AgBr (R-3m) | vdW-DF-cx | total spin moment per formula unit: 0.00 μB
SrFe2Nb2O9 (Aea2) | DFT-r2SCAN | magnetic moment: 0.00 μB/formula unit
Nd4Si2O7S3 (I4_1/amd) | DFT-r2SCAN (remark: 4f moments left out) | magnetic moment: 0.00 μB/formula unit
Zn3CoN (P4/mmm) | SCAN+rVV10 (remark: another spin order may be lower) | total spin moment: 0.85 μB per formula unit